Computed values

Crystal; Symmetry; System; Method; Remark; Result
NaTbSe2; R-3m, no. 166; holes; HSE06 hybrid DFT; -; maximum PF/τ at 300 K with a Seebeck coefficient of at least 100 μV/K in magnitude 15 ×10¹⁰ W/(m K² s)
BaCaMgSbP; Cmc2_1, no. 36; CB electrons; r²SCAN with spin–orbit coupling; The undoped crystal's own electrons and holes change the coefficient by 10 μV/K or more up to 10¹⁸ per cm³ at 900 K, and the second set's often at heavier doping and lower temperature too. Those values hang on the gap, and on giving electrons and holes the same relaxation time. r2SCAN usually makes a gap too narrow. HSE06 gives these bands a gap of 1.19 eV; "maximum power factor per unit relaxation time (PF/τ) at 300 K 4.0 ×10¹⁰ W/(m K² s); maximum power factor per unit relaxation time (PF/τ) at 600 K 10 ×10¹⁰ W/(m K² s); maximum power factor per unit relaxation time (PF/τ) at 900 K 17 ×10¹⁰ W/(m K² s)"
BeGeSb2; I-42d, no. 122; holes; HSE06 with spin–orbit coupling; -; "maximum PF/τ at 600 K with a Seebeck coefficient of at least 100 μV/K in magnitude 14 ×10¹⁰ W/(m K² s); maximum PF/τ at 900 K with a Seebeck coefficient of at least 100 μV/K in magnitude 32 ×10¹⁰ W/(m K² s)"
cubic perovskite NdAlO3; Pm-3m; electrons; r²SCAN with spin–orbit coupling; -; "maximum power factor per unit relaxation time (PF/τ) at 300 K 5.4 ×10¹⁰ W/(m K² s); maximum power factor per unit relaxation time (PF/τ) at 600 K 15 ×10¹⁰ W/(m K² s); maximum power factor per unit relaxation time (PF/τ) at 900 K 27 ×10¹⁰ W/(m K² s)"
YTaO4 (yttrium tantalate); P2_1/c, no. 14; CB electrons; HSE06 with spin–orbit coupling; -; "maximum power factor per unit relaxation time (PF/τ) at 300 K 20 ×10¹⁰ W/(m K² s); maximum power factor per unit relaxation time (PF/τ) at 600 K 38 ×10¹⁰ W/(m K² s); maximum power factor per unit relaxation time (PF/τ) at 900 K 51 ×10¹⁰ W/(m K² s)"
In2SiS3; P-1, no. 2; holes; HSE06 with spin–orbit coupling; -; "maximum power factor per unit relaxation time (PF/τ) at 300 K 10 ×10¹⁰ W/(m K² s); maximum power factor per unit relaxation time (PF/τ) at 600 K 27 ×10¹⁰ W/(m K² s); maximum power factor per unit relaxation time (PF/τ) at 900 K 39 ×10¹⁰ W/(m K² s)"
CdCl2 (cadmium chloride); R-3m, no. 166; CB electrons; HSE06 with spin–orbit coupling; -; "maximum power factor per unit relaxation time (PF/τ) at 300 K 2.5 ×10¹⁰ W/(m K² s); maximum power factor per unit relaxation time (PF/τ) at 600 K 6.9 ×10¹⁰ W/(m K² s); maximum power factor per unit relaxation time (PF/τ) at 900 K 12 ×10¹⁰ W/(m K² s)"
beta-gallium oxide; C2/m, no. 12; CB electrons; r²SCAN with spin–orbit coupling; -; "maximum power factor per unit relaxation time (PF/τ) at 300 K 2.1 ×10¹⁰ W/(m K² s); maximum power factor per unit relaxation time (PF/τ) at 600 K 5.8 ×10¹⁰ W/(m K² s); maximum power factor per unit relaxation time (PF/τ) at 900 K 11 ×10¹⁰ W/(m K² s)"
IrP2 (iridium diphosphide); P2_1/c, no. 14; holes; HSE06 with spin–orbit coupling; -; "maximum power factor per unit relaxation time (PF/τ) at 300 K 18 ×10¹⁰ W/(m K² s); maximum power factor per unit relaxation time (PF/τ) at 600 K 50 ×10¹⁰ W/(m K² s); maximum power factor per unit relaxation time (PF/τ) at 900 K 81 ×10¹⁰ W/(m K² s)"
CaCu2O4; I4_1/a, no. 88; CB electrons; r²SCAN with spin–orbit coupling; The undoped crystal's own electrons and holes change the coefficient by 10 μV/K or more up to 10¹⁹ per cm³ at 900 K, and the second set's often at heavier doping and lower temperature too. Those values hang on the gap, and on giving electrons and holes the same relaxation time. r2SCAN usually makes a gap too narrow; "maximum power factor per unit relaxation time (PF/τ) at 300 K 7.3 ×10¹⁰ W/(m K² s); maximum power factor per unit relaxation time (PF/τ) at 600 K 16 ×10¹⁰ W/(m K² s); maximum power factor per unit relaxation time (PF/τ) at 900 K 21 ×10¹⁰ W/(m K² s)"
CuAu-ordered CuInTe2; P-4m2; electrons; r²SCAN with spin–orbit coupling; The undoped crystal's own electrons and holes change the coefficient by 10 μV/K or more up to 10¹⁹ per cm³ at 600 K and up to 10¹⁹ at 900 K, and the second set's often at heavier doping and lower temperature too. Those values hang on the gap, and on giving electrons and holes the same relaxation time. r2SCAN usually makes a gap too narrow. HSE06 gives these bands a gap of 0.63 eV; "maximum power factor per unit relaxation time (PF/τ) at 300 K 4.0 ×10¹⁰ W/(m K² s); maximum power factor per unit relaxation time (PF/τ) at 600 K 12 ×10¹⁰ W/(m K² s); maximum power factor per unit relaxation time (PF/τ) at 900 K 26 ×10¹⁰ W/(m K² s)"
CaY2Te4; P2/m, no. 10; CB electrons; r²SCAN with spin–orbit coupling; The undoped crystal's own electrons and holes change the coefficient by 10 μV/K or more up to 10¹⁹ per cm³ at 900 K, and the second set's often at heavier doping and lower temperature too. Those values hang on the gap, and on giving electrons and holes the same relaxation time. r2SCAN usually makes a gap too narrow. HSE06 gives these bands a gap of 0.90 eV; "maximum power factor per unit relaxation time (PF/τ) at 300 K 7.9 ×10¹⁰ W/(m K² s); maximum power factor per unit relaxation time (PF/τ) at 600 K 26 ×10¹⁰ W/(m K² s); maximum power factor per unit relaxation time (PF/τ) at 900 K 49 ×10¹⁰ W/(m K² s)"
Sr3CrN3; P6_3/m, no. 176; CB electrons; HSE06 with spin–orbit coupling; -; "maximum power factor per unit relaxation time (PF/τ) at 300 K 0.69 ×10¹⁰ W/(m K² s); maximum power factor per unit relaxation time (PF/τ) at 600 K 0.61 ×10¹⁰ W/(m K² s); maximum power factor per unit relaxation time (PF/τ) at 900 K 0.65 ×10¹⁰ W/(m K² s)"
Zn5TeSe4; R3m; holes; r²SCAN with spin–orbit coupling; The undoped crystal's own electrons and holes change the coefficient by 10 μV/K or more up to 10¹⁸ per cm³ at 900 K, and the second set's often at heavier doping and lower temperature too. Those values hang on the gap, and on giving electrons and holes the same relaxation time. r2SCAN usually makes a gap too narrow. HSE06 gives these bands a gap of 1.17 eV; "maximum power factor per unit relaxation time (PF/τ) at 300 K 3.1 ×10¹⁰ W/(m K² s); maximum power factor per unit relaxation time (PF/τ) at 600 K 5.3 ×10¹⁰ W/(m K² s); maximum power factor per unit relaxation time (PF/τ) at 900 K 7.4 ×10¹⁰ W/(m K² s)"
BaLu2O4; Fd-3m; holes; HSE06 with spin–orbit coupling; -; "maximum power factor per unit relaxation time (PF/τ) at 300 K 30 ×10¹⁰ W/(m K² s); maximum power factor per unit relaxation time (PF/τ) at 600 K 49 ×10¹⁰ W/(m K² s); maximum power factor per unit relaxation time (PF/τ) at 900 K 52 ×10¹⁰ W/(m K² s)"
BaAl2Te2Se2; Cccm, no. 66; holes; r²SCAN with spin–orbit coupling; -; "maximum power factor per unit relaxation time (PF/τ) at 300 K 7.3 ×10¹⁰ W/(m K² s); maximum power factor per unit relaxation time (PF/τ) at 600 K 16 ×10¹⁰ W/(m K² s); maximum power factor per unit relaxation time (PF/τ) at 900 K 23 ×10¹⁰ W/(m K² s)"
Sc2Te3; P-31c; electrons; HSE06 with spin–orbit coupling; -; "maximum power factor per unit relaxation time (PF/τ) at 300 K 22 ×10¹⁰ W/(m K² s); maximum power factor per unit relaxation time (PF/τ) at 600 K 32 ×10¹⁰ W/(m K² s); maximum power factor per unit relaxation time (PF/τ) at 900 K 38 ×10¹⁰ W/(m K² s)"
CuAu-ordered CuInS2; P-4m2; electrons; HSE06 with spin–orbit coupling; -; "maximum power factor per unit relaxation time (PF/τ) at 300 K 1.5 ×10¹⁰ W/(m K² s); maximum power factor per unit relaxation time (PF/τ) at 600 K 4.1 ×10¹⁰ W/(m K² s); maximum power factor per unit relaxation time (PF/τ) at 900 K 7.5 ×10¹⁰ W/(m K² s)"
Na2CuP; Cmcm, no. 63; holes; r²SCAN with spin–orbit coupling; The undoped crystal's own electrons and holes change the coefficient by 10 μV/K or more up to 10¹⁹ per cm³ at 900 K, and the second set's often at heavier doping and lower temperature too. Those values hang on the gap, and on giving electrons and holes the same relaxation time. r2SCAN usually makes a gap too narrow. HSE06 gives these bands a gap of 1.31 eV; "maximum power factor per unit relaxation time (PF/τ) at 300 K 20 ×10¹⁰ W/(m K² s); maximum power factor per unit relaxation time (PF/τ) at 600 K 41 ×10¹⁰ W/(m K² s); maximum power factor per unit relaxation time (PF/τ) at 900 K 57 ×10¹⁰ W/(m K² s)"
LaY15O24; C2, no. 5; holes; r²SCAN with spin–orbit coupling; The holes are so heavy that they may hop rather than move in bands, which the calculation assumes; "maximum power factor per unit relaxation time (PF/τ) at 300 K 8.0 ×10¹⁰ W/(m K² s); maximum power factor per unit relaxation time (PF/τ) at 600 K 11 ×10¹⁰ W/(m K² s); maximum power factor per unit relaxation time (PF/τ) at 900 K 12 ×10¹⁰ W/(m K² s)"
Sr4OF6; P4_2/nmc, no. 137; CB electrons; HSE06 with spin–orbit coupling; -; "maximum power factor per unit relaxation time (PF/τ) at 300 K 3.0 ×10¹⁰ W/(m K² s); maximum power factor per unit relaxation time (PF/τ) at 600 K 8.6 ×10¹⁰ W/(m K² s); maximum power factor per unit relaxation time (PF/τ) at 900 K 15 ×10¹⁰ W/(m K² s)"
Cd4TeSe3; R3m; holes; r²SCAN with spin–orbit coupling; The undoped crystal's own electrons and holes change the coefficient by 10 μV/K or more up to 10¹⁹ per cm³ at 600 K and up to 10¹⁹ at 900 K, and the second set's often at heavier doping and lower temperature too. Those values, of which some even have their sign reversed, hang on the gap, and on giving electrons and holes the same relaxation time. r2SCAN usually makes a gap too narrow. HSE06 gives these bands a gap of 0.63 eV; maximum PF/τ at 900 K with a Seebeck coefficient of at least 100 μV/K in magnitude 7.7 ×10¹⁰ W/(m K² s)
YBiS3; P2_1/m, no. 11; holes; r²SCAN with spin–orbit coupling; -; "maximum power factor per unit relaxation time (PF/τ) at 300 K 4.4 ×10¹⁰ W/(m K² s); maximum power factor per unit relaxation time (PF/τ) at 600 K 10 ×10¹⁰ W/(m K² s); maximum power factor per unit relaxation time (PF/τ) at 900 K 17 ×10¹⁰ W/(m K² s)"
cotunnite-type lead bromide; -; CB electrons; HSE06 with spin–orbit coupling; -; "maximum power factor per unit relaxation time (PF/τ) at 300 K 12 ×10¹⁰ W/(m K² s); maximum power factor per unit relaxation time (PF/τ) at 600 K 24 ×10¹⁰ W/(m K² s); maximum power factor per unit relaxation time (PF/τ) at 900 K 32 ×10¹⁰ W/(m K² s)"
Lu3AlO6; R-3, no. 148; holes; r²SCAN with spin–orbit coupling; The holes are so heavy that they may hop rather than move in bands, which the calculation assumes; "maximum power factor per unit relaxation time (PF/τ) at 300 K 9.1 ×10¹⁰ W/(m K² s); maximum power factor per unit relaxation time (PF/τ) at 600 K 10 ×10¹⁰ W/(m K² s); maximum power factor per unit relaxation time (PF/τ) at 900 K 10 ×10¹⁰ W/(m K² s)"
CuAsS2; Pnma; electrons; HSE06 with spin–orbit coupling; -; "maximum power factor per unit relaxation time (PF/τ) at 300 K 28 ×10¹⁰ W/(m K² s); maximum power factor per unit relaxation time (PF/τ) at 600 K 47 ×10¹⁰ W/(m K² s); maximum power factor per unit relaxation time (PF/τ) at 900 K 60 ×10¹⁰ W/(m K² s)"
Ag3InGa2Se6; I-4, no. 82; CB electrons; HSE06 with spin–orbit coupling; -; "maximum power factor per unit relaxation time (PF/τ) at 300 K 1.3 ×10¹⁰ W/(m K² s); maximum power factor per unit relaxation time (PF/τ) at 600 K 3.6 ×10¹⁰ W/(m K² s); maximum power factor per unit relaxation time (PF/τ) at 900 K 6.4 ×10¹⁰ W/(m K² s)"
monoclinic fergusonite-type holmium niobate; -; holes; HSE06 hybrid DFT; -; maximum PF/τ at 300 K with a Seebeck coefficient of at least 100 μV/K in magnitude 9.5 ×10¹⁰ W/(m K² s)
HoRh3C; Pm-3m; holes; r²SCAN with spin–orbit coupling; The undoped crystal's own electrons and holes change the coefficient by 10 μV/K or more up to 10²⁰ per cm³ at 300 K, up to 10²¹ at 600 K and up to 10²¹ at 900 K, and the second set's often at heavier doping and lower temperature too. Those values, of which some even have their sign reversed, hang on the overlap, and on giving electrons and holes the same relaxation time. r2SCAN can close a real gap. In the DFT code and without spin-orbit coupling, HSE06 gives these bands no gap; "maximum power factor per unit relaxation time (PF/τ) at 300 K 4.5 ×10¹⁰ W/(m K² s); maximum power factor per unit relaxation time (PF/τ) at 600 K 8.2 ×10¹⁰ W/(m K² s); maximum power factor per unit relaxation time (PF/τ) at 900 K 11 ×10¹⁰ W/(m K² s)"
NaMgH3 (sodium magnesium hydride); Pnma, no. 62; holes; r²SCAN with spin–orbit coupling; -; "maximum power factor per unit relaxation time (PF/τ) at 300 K 13 ×10¹⁰ W/(m K² s); maximum power factor per unit relaxation time (PF/τ) at 600 K 38 ×10¹⁰ W/(m K² s); maximum power factor per unit relaxation time (PF/τ) at 900 K 58 ×10¹⁰ W/(m K² s)"
CaNbVO6; P-31c, no. 163; holes; HSE06 with spin–orbit coupling; -; "maximum power factor per unit relaxation time (PF/τ) at 300 K 21 ×10¹⁰ W/(m K² s); maximum power factor per unit relaxation time (PF/τ) at 600 K 30 ×10¹⁰ W/(m K² s); maximum power factor per unit relaxation time (PF/τ) at 900 K 33 ×10¹⁰ W/(m K² s)"
CaGaO(BO3); Ccc2, no. 37; CB electrons; HSE06 with spin–orbit coupling; -; "maximum power factor per unit relaxation time (PF/τ) at 300 K 3.0 ×10¹⁰ W/(m K² s); maximum power factor per unit relaxation time (PF/τ) at 600 K 8.2 ×10¹⁰ W/(m K² s); maximum power factor per unit relaxation time (PF/τ) at 900 K 15 ×10¹⁰ W/(m K² s)"